{"compound": "amorphous Si3N4", "system": "Lu on Si's site, mean over sites", "method": "hybrid DFT (HSE06)", "remark": "this method missed its lab check in oxides; a learned potential made the glass; only 3 of 6 sites gave a value", "vertical trap level above the valence band edge for q = 0 → -1 [eV]": 1.30, "vertical transition level (0 → -1), depth below the conduction band minimum [eV]": 2.77}
{"compound": "melt-quenched amorphous Si40N40O20", "system": "Cd substitutional on Si, site-to-site average", "method": "hybrid DFT (HSE06)", "remark": "this method missed its lab check in oxides; a learned potential made the glass; only 1 of 6 sites gave a value", "vertical trap level above the valence band edge for q = 0 → -1 [eV]": 4.94, "vertical transition level (0 → -1), depth below the conduction band minimum [eV]": 0.20}
{"compound": "melt-quenched amorphous Al40O60", "system": "Cd substitutional on Al, site-to-site average", "method": "hybrid DFT (HSE06)", "remark": "this method missed its lab check; a learned potential made the glass", "vertical trap level above the valence band edge for q = 0 → -1 [eV]": 2.60, "vertical transition level (0 → -1), depth below the conduction band minimum [eV]": 2.86}
{"compound": "amorphous HfSiO4", "system": "interstitial Fe, mean over sites", "method": "hybrid DFT (HSE06)", "remark": "this method missed its lab check; a learned potential made the glass", "vertical trap level above the valence band edge for q = 0 → +1 [eV]": 3.10, "vertical transition level (0 → +1), depth below the conduction band minimum [eV]": 2.84}
{"compound": "melt-quenched amorphous La18.18Si18.18O63.64", "system": "Nb substitutional on La, site-to-site average", "method": "hybrid DFT (HSE06)", "remark": "this method missed its lab check; a learned potential made the glass; only 1 of 6 sites gave a value", "vertical trap level above the valence band edge for q = 0 → -1 [eV]": 6.15, "vertical transition level (0 → -1), depth below the conduction band minimum [eV]": 0.02}
{"compound": "melt-quenched amorphous Ge33.33O66.67", "system": "B substitutional on Ge, site-to-site average", "method": "hybrid DFT (HSE06)", "remark": "this method missed its lab check; a learned potential made the glass", "vertical trap level above the valence band edge for q = 0 → -1 [eV]": 4.22, "vertical transition level (0 → -1), depth below the conduction band minimum [eV]": 1.02, "vertical trap level above the valence band edge for q = -1 → 0 [eV]": 0.72, "vertical transition level (-1 → 0), depth below the conduction band minimum [eV]": 4.51}
{"compound": "melt-quenched amorphous Hf33.33O66.67", "system": "Mg substitutional on Hf, site-to-site average", "method": "hybrid DFT (HSE06)", "remark": "this method missed its lab check; a learned potential made the glass", "vertical trap level above the valence band edge for q = -1 → -2 [eV]": 2.90, "vertical transition level (-1 → -2), depth below the conduction band minimum [eV]": 2.72}
{"compound": "amorphous ZrSiO4", "system": "N on O's site, mean over sites", "method": "hybrid DFT (HSE06)", "remark": "this method missed its lab check; a learned potential made the glass; only 1 of 6 sites gave a value", "vertical trap level above the valence band edge for q = +1 → 0 [eV]": 3.36, "vertical transition level (+1 → 0), depth below the conduction band minimum [eV]": 1.98}
{"compound": "melt-quenched amorphous Ti33.33O66.67", "system": "O interstitial, site-to-site average", "method": "hybrid DFT (HSE06)", "remark": "this method missed its lab check; a learned potential made the glass", "vertical trap level above the valence band edge for q = +1 → 0 [eV]": 3.37, "vertical transition level (+1 → 0), depth below the conduction band minimum [eV]": 0.88, "vertical trap level above the valence band edge for q = 0 → +1 [eV]": 0.20, "vertical transition level (0 → +1), depth below the conduction band minimum [eV]": 4.04, "vertical trap level above the valence band edge for q = -1 → -2 [eV]": 3.21, "vertical transition level (-1 → -2), depth below the conduction band minimum [eV]": 1.04}
{"compound": "melt-quenched amorphous La40O60", "system": "Cr substitutional on La, site-to-site average", "method": "hybrid DFT (HSE06)", "remark": "this method missed its lab check; a learned potential made the glass", "vertical trap level above the valence band edge for q = +1 → 0 [eV]": 4.20, "vertical transition level (+1 → 0), depth below the conduction band minimum [eV]": 0.56, "vertical trap level above the valence band edge for q = 0 → +1 [eV]": 0.52, "vertical transition level (0 → +1), depth below the conduction band minimum [eV]": 4.24, "vertical trap level above the valence band edge for q = 0 → -1 [eV]": 4.53, "vertical transition level (0 → -1), depth below the conduction band minimum [eV]": 0.21}
{"compound": "melt-quenched amorphous Ta28.57O71.43", "system": "Al substitutional on Ta, site-to-site average", "method": "hybrid DFT (HSE06)", "remark": "this method missed its lab check; a learned potential made the glass", "vertical trap level above the valence band edge for q = -1 → -2 [eV]": 3.07, "vertical transition level (-1 → -2), depth below the conduction band minimum [eV]": 1.81}
{"compound": "amorphous HfAl2O5", "system": "Zn on Al's site, mean over sites", "method": "hybrid DFT (HSE06)", "remark": "this method missed its lab check; a learned potential made the glass", "vertical trap level above the valence band edge for q = 0 → -1 [eV]": 2.64, "vertical transition level (0 → -1), depth below the conduction band minimum [eV]": 3.08}